{"compound": "BeCdGe2P4", "space_group": "I-4, tetragonal", "system": "vacancy on the Be sublattice", "method": "r²SCAN with HSE06 band edges", "remark": "further charges may be stable", "unpaired electron count at charge +1": 1, "unpaired electron count at charge 0": 0.00, "unpaired electron count at charge -2": 0.00}